crystal  space group  method  result
C22H18CoN2O10  No. 2  r2SCAN+rVV10  exfoliation energy (E_exf) 20.8 meV Å⁻²; exfoliation energy 60 meV atom⁻¹; interlayer binding energy without relaxation of the isolated layer 31.6 meV Å⁻²; ionization potential (IP) of the isolated layer 4.74 eV; depth of the monolayer conduction band minimum below the vacuum level 3.64 eV
AuInS2  No. 49  r2SCAN+rVV10  exfoliation energy (E_exf) 21.6 meV Å⁻²; exfoliation energy 119 meV atom⁻¹; E_exf (lower-energy stacking) 21.8 meV Å⁻²; ionization potential (IP) of the isolated layer 6.34 eV
Br4GaSc  No. 12  r2SCAN+rVV10  exfoliation energy (E_exf) 10.5 meV Å⁻²; exfoliation energy 52 meV atom⁻¹; E_exf (lower-energy stacking) 10.7 meV Å⁻²; ionization potential (IP) of the isolated layer 5.95 eV
BiAs3O6  P-3  r2SCAN+rVV10  exfoliation energy (E_exf) 18.5 meV Å⁻²